Calculated properties

Task: estimate the r2SCAN result for Ba<sub>2</sub>Ir<sub>2</sub>In<sub>3</sub> (C2/m, No. 12).
Answer: states at Fermi level with spin-orbit coupling 0.45 per eV per atom

Task: estimate the r2SCAN result for NiIrPt (P4mm).
Answer: states at Fermi level with spin-orbit coupling 0.86 per eV per atom and cohesive energy with spin-orbit coupling 5.40 eV/atom

Q: What does r2SCAN give for LaAu2ZnGa2 (P-3m1)?
A: The states at Fermi level with spin-orbit coupling is 0.44 per eV per atom.

Task: estimate the r2SCAN result for Mg<sub>3</sub>RhBi (Pmma, No. 51).
Answer: states at Fermi level with spin-orbit coupling 0.27 per eV per atom

Task: estimate the r2SCAN result for Ba6Au5As (Immm).
Answer: states at Fermi level with spin-orbit coupling 0.69 per eV per atom

Q: What does r2SCAN give for Hf<sub>4</sub>Cu<sub>2</sub>Zn<sub>5</sub> (P2/m, No. 10)?
A: The states at Fermi level with spin-orbit coupling is 0.64 per eV per atom and the cohesive energy with spin-orbit coupling is 3.71 eV/atom.

Task: estimate the r2SCAN result for HfTi3N4 (Cmmm).
Answer: states at Fermi level with spin-orbit coupling 0.41 per eV per atom and cohesive energy with spin-orbit coupling 6.79 eV/atom

Q: What does r2SCAN give for ZrAu<sub>3</sub> (Pmmn, No. 59)?
A: The states at Fermi level with spin-orbit coupling is 0.48 per eV per atom.

Q: What does r2SCAN give for CaLa<sub>2</sub>Pd<sub>4</sub>Sb<sub>3</sub> (P-4m2, No. 115)?
A: The states at Fermi level with spin-orbit coupling is 0.33 per eV per atom.

Q: What does r2SCAN give for Ba<sub>2</sub>Ag<sub>3</sub>In<sub>4</sub>Sn (P-4m2, No. 115)?
A: The states at Fermi level with spin-orbit coupling is 0.46 per eV per atom.

Task: estimate the r2SCAN result for Sc<sub>3</sub>Mn<sub>2</sub>IrGe<sub>3</sub> (Amm2, No. 38).
Answer: states at Fermi level with spin-orbit coupling 0.44 per eV per atom

Q: What does r2SCAN give for HfTiAs (P4/nmm)?
A: The states at Fermi level with spin-orbit coupling is 0.49 per eV per atom.